First-principles data

At the DFT-LDA level, the (100) surface of TaNb2Mo5 (space group I4/mmm) (4.5 Å film) shows a vacuum work function of 4.31 eV.
At the r2SCAN meta-GGA level, the scandium nickel germanide ScNi6Ge6 (space group Immm) shows a density of electronic states at εF of 0.30 per eV per atom.
According to r2SCAN meta-GGA, MnPdCuGa (space group F-43m) has a saturation magnetic polarisation Js of 0.87 T and a P(EF) of -14 %.
According to r2SCAN meta-GGA, As substituting for S in CuBSSe (space group I212121) (1 in 8) has a calculated largest spacing between adjacent energy levels near the Fermi level of 1.456 eV and a calculated E_gap (HOMO-LUMO) of 0.126 eV.
According to r2SCAN+rVV10, CsCuPuS3 (space group Cmcm) has an EFG Vzz (Cs) of 7.09 ×10²¹ V/m², a Cs-site field-gradient asymmetry parameter of 0.72, an unsigned quadrupole coupling constant (QCC) of Cs of 0.588 MHz, a highest pure quadrupole resonance frequency of cesium of 0.119 MHz, an EFG Vzz (Cu) of -0.51 ×10²¹ V/m² and a Cu-site field-gradient asymmetry parameter of 0.55.
At the HSE06 + SOC level, holes in lanthanum yttrium zirconium oxide La3YZr4O14 (space group R-3m) shows a Seebeck coefficient S at T = 900 K and doping concentration 1e+18 cm⁻³ of 820 μV/K, a Seebeck coefficient S at T = 900 K and doping concentration 1e+19 cm⁻³ of 622 μV/K, a Seebeck coefficient S at T = 900 K and doping concentration 1e+20 cm⁻³ of 423 μV/K and a Seebeck coefficient S at T = 900 K and doping concentration 1e+21 cm⁻³ of 224 μV/K.
According to r2SCAN meta-GGA, SrPbCdO2Br2 (space group Cm) has a bulk-to-shear modulus ratio of 2.17, a longitudinal sound velocity vL of 3.24 km/s, a transverse wave speed cT of 1.73 km/s, an average speed of sound of 1.93 km/s, a Debye temperature (ΘD) of 202 K and a theoretical minimum κL of 0.46 W/m·K.
According to r2SCAN meta-GGA, Mg5Rh4Zn intermetallic (space group P4/mmm) has a plasma energy ħω_p of 5.59 eV, an rms Fermi velocity ⟨v_F²⟩^(1/2) of 6.90 ×10⁵ m/s, a ρ·λ of 11.2 ×10⁻¹⁶ Ω m², a smallest principal plasma frequency of 4.97 eV, a maximum plasma frequency of 5.87 eV and a ρλ product along the best axis of 10.0 ×10⁻¹⁶ Ω m².